Computed values

Rb₄SeS₃ (Cmmm), start: HSE06 by G₀W₀@HSE06 -> smallest direct quasiparticle gap from G0W0 on top of HSE06 4.13 eV, minimum direct gap minus fundamental gap (G0W0 on HSE06) 0.09 eV